Computed values

Calculations on Au$_7$Rb$_3$ (No. 65) with r2SCAN meta-GGA yield a bulk modulus B$_0$ of 55 GPa.

With r2SCAN meta-GGA, we obtain for Ag$_3$IrSc$_4$ (No. 123) a bulk modulus B$_0$ of 103 GPa.

Calculations on FLa$_2$NSe (No. 12) with r2SCAN meta-GGA yield a bulk modulus B$_0$ of 63 GPa.

With r2SCAN meta-GGA, we obtain for Pt$_2$Ru (No. 71) a bulk modulus B$_0$ of 269 GPa.

With r²SCAN+U+rVV10, we obtain for VO2F (P21/c) a bulk modulus B$_0$ of 46 GPa.

With r2SCAN meta-GGA, we obtain for ErMn2Ge2 (I4/mmm) a bulk modulus B$_0$ of 87 GPa.

Calculations on ScMgZn3 (Cmcm) with r2SCAN meta-GGA yield a bulk modulus B$_0$ of 72 GPa.

Calculations on OsTeSe (Pmn21) with PET-OMat-S (machine-learned potential) yield a bulk modulus B$_0$ of 134 GPa.

Calculations on CaO$_6$SnY$_2$ (No. 146) with MACE-MPA-0 (machine-learned potential) yield a bulk modulus B$_0$ of 125 GPa.

Calculations on CaPt$_3$S$_4$ (No. 223) with r2SCAN meta-GGA yield a bulk modulus B$_0$ of 130 GPa.

With PET-MAD-S 1.6 (machine-learned potential), we obtain for As$_2$Ba$_2$CuLi (No. 38) (2/2 superlattice) a bulk modulus B$_0$ of 35 GPa.

Calculations on Mo$_2$O$_8$SmTl (No. 126) with r2SCAN meta-GGA yield a bulk modulus B$_0$ of 56 GPa.

Calculations on AsCrS$_3$ (No. 62) with r²SCAN+rVV10 yield a bulk modulus B$_0$ of 37 GPa.

Calculations on In$_2$Pd (No. 225) with r2SCAN meta-GGA yield a bulk modulus B$_0$ of 90 GPa.

Calculations on Ti3AgN2 (P63/mmc) with MACE-MPA-0 (machine-learned potential) yield a bulk modulus B$_0$ of 159 GPa.

With GFN1-xTB (tight binding), we obtain for ordered AlP$_{0.25}$As$_{0.75}$ (No. 38) a bulk modulus B$_0$ of 68 GPa.